Q: What does HSE06 + spin-orbit coupling give for mobile electrons in SnHgCu2Te2S2 (C2)?
A: The maximum S²σ/τ at 300 K for abs(S) ≥ 100 μV/K is 1.1 ×10¹⁰ W/(m K² s) and the maximum S²σ/τ at 600 K for abs(S) ≥ 100 μV/K is 10 ×10¹⁰ W/(m K² s).

Task: estimate the r2SCAN + spin-orbit coupling result for conduction electrons in ZnAlSbTe (R3m).
Answer: maximum S²σ/τ at 300 K for abs(S) ≥ 100 μV/K 20 ×10¹⁰ W/(m K² s)

Q: What does HSE06 + spin-orbit coupling give for conduction electrons in ordered Sr$_{0.5}$Ca$_{0.5}$O (I4$_{1}$/amd)?
A: The maximum S²σ/τ at 300 K for abs(S) ≥ 100 μV/K is 10 ×10¹⁰ W/(m K² s).

Q: What does HSE06 + spin-orbit coupling give for conduction electrons in La$_{5}$AgSe$_{8}$ (I-4)?
A: The largest ratio of power factor to scattering time at 300 K is 4.2 ×10¹⁰ W/(m K² s), the largest ratio of power factor to scattering time at 600 K is 13 ×10¹⁰ W/(m K² s) and the largest ratio of power factor to scattering time at 900 K is 24 ×10¹⁰ W/(m K² s).

Task: estimate the HSE06 + spin-orbit coupling result for conduction electrons in Na$_{2}$Pt(OH)$_{6}$ (sodium hexahydroxyplatinate) (P-3).
Answer: largest ratio of power factor to scattering time at 300 K 17 ×10¹⁰ W/(m K² s), largest ratio of power factor to scattering time at 600 K 36 ×10¹⁰ W/(m K² s) and largest ratio of power factor to scattering time at 900 K 52 ×10¹⁰ W/(m K² s)

Task: estimate the HSE06 + spin-orbit coupling result for electrons in AlPS4 (P-42c).
Answer: largest ratio of power factor to scattering time at 300 K 4.8 ×10¹⁰ W/(m K² s), largest ratio of power factor to scattering time at 600 K 11 ×10¹⁰ W/(m K² s) and largest ratio of power factor to scattering time at 900 K 16 ×10¹⁰ W/(m K² s)

Task: estimate the HSE06 + spin-orbit coupling result for conduction electrons in ordered Hf$_{0.5}$Zr$_{0.5}$O$_{2}$ (I4$_{1}$/a).
Answer: largest ratio of power factor to scattering time at 300 K 13 ×10¹⁰ W/(m K² s), largest ratio of power factor to scattering time at 600 K 32 ×10¹⁰ W/(m K² s) and largest ratio of power factor to scattering time at 900 K 44 ×10¹⁰ W/(m K² s)

Q: What does HSE06 + spin-orbit coupling give for conduction electrons in Na$_{2}$LiAlH$_{6}$ (Fm-3m)?
A: The maximum S²σ/τ at 300 K for abs(S) ≥ 100 μV/K is 24 ×10¹⁰ W/(m K² s).

Q: What does r2SCAN + spin-orbit coupling give for holes in the valence band of Zr$_{3}$Sn$_{2}$S$_{8}$ (C2/m) (remark: The undoped crystal's own electrons and holes change the coefficient by 10 μV/K or more up to 10¹⁸ per cm³ at 600 K and up to 10¹⁹ at 900 K, and the second set's often at heavier doping and lower temperature too. Those values hang on the gap, and on giving electrons and holes the same relaxation time. r2SCAN usually makes a gap too narrow. HSE06 gives these bands a gap of 1.03 eV)?
A: The maximum S²σ/τ at 300 K for abs(S) ≥ 100 μV/K is 7.8 ×10¹⁰ W/(m K² s).

Task: estimate the HSE06 + spin-orbit coupling result for conduction electrons in Ruddlesden-Popper Ba$_{2}$ZrS$_{4}$.
Answer: largest ratio of power factor to scattering time at 300 K 7.4 ×10¹⁰ W/(m K² s), largest ratio of power factor to scattering time at 600 K 14 ×10¹⁰ W/(m K² s) and largest ratio of power factor to scattering time at 900 K 20 ×10¹⁰ W/(m K² s)

Task: estimate the r2SCAN + spin-orbit coupling result for holes in the valence band of antifluorite rubidium selenide (remark: The holes are so heavy that they may hop rather than move in bands, which the calculation assumes).
Answer: largest ratio of power factor to scattering time at 300 K 12 ×10¹⁰ W/(m K² s), largest ratio of power factor to scattering time at 600 K 15 ×10¹⁰ W/(m K² s) and largest ratio of power factor to scattering time at 900 K 15 ×10¹⁰ W/(m K² s)

Task: estimate the HSE06 + spin-orbit coupling result for conduction electrons in SiNF (Pmn2$_{1}$).
Answer: largest ratio of power factor to scattering time at 300 K 17 ×10¹⁰ W/(m K² s), largest ratio of power factor to scattering time at 600 K 41 ×10¹⁰ W/(m K² s) and largest ratio of power factor to scattering time at 900 K 61 ×10¹⁰ W/(m K² s)